DFT results

[DFT (r2SCAN)] LaZnGa2 intermetallic [Pnma, No. 62]: unit-cell volume (32 atoms) = 681.3 Å³, volume per atom = 21.29 Å³